DFT results

BeSnAsP (I2$_1$2$_1$2$_1$); r²SCAN; elastic constant (C11): 122 GPa; elastic constant (C12): 50.9 GPa; elastic constant (C13): 47.4 GPa; elastic constant (C22): 123 GPa; elastic constant (C23): 48.0 GPa; elastic constant (C33): 122 GPa
GaAl$_2$As$_3$ (Cc); r²SCAN; elastic constant (C44): 40.7 GPa; elastic constant (C55): 40.5 GPa; elastic constant (C66): 49.7 GPa; elastic constant (C15): 12.9 GPa; elastic constant (C25): -12.8 GPa; elastic constant (C35): 0.0 GPa
Co$_2$PtTe$_6$ (P$\bar{3}$1m); r2SCAN+rVV10; elastic constant (C11): 134 GPa; elastic constant (C12): 61.9 GPa; elastic constant (C13): 32.3 GPa; elastic constant (C33): 54.0 GPa; elastic constant (C44): 21.5 GPa; elastic constant (C15): 10.7 GPa
BaCu2SiSeS3 (P1); r²SCAN; elastic constant (C24): -5.9 GPa; elastic constant (C25): 0.3 GPa; elastic constant (C26): 1.9 GPa; elastic constant (C34): -0.3 GPa; elastic constant (C35): -0.2 GPa; elastic constant (C36): -0.9 GPa